{"compound": "NaTl2SbCl6", "space_group": "P21/c", "system": "121Sb Mössbauer spectrum", "method": "r2SCAN+rVV10", "isomer shift against InSb (Sb) [mm/s]": -10.90, "quadrupole coupling (Sb) [mm/s]": 0.30, "field gradient Vzz (Sb) [×10²¹ V/m²]": -0.69, "field gradient's asymmetry (Sb)": 0.62}
{"compound": "cadmium polonide (CdPo)", "space_group": "F-43m", "method": "HSE06+D3", "net moment [μB/atom]": 0.0}